Simulation summary

Task: estimate the r2SCAN+D4 result for Sb2TeSe2 (space group R3m, rhombohedral).
Answer: magnetic moment 0.0 μ_B/atom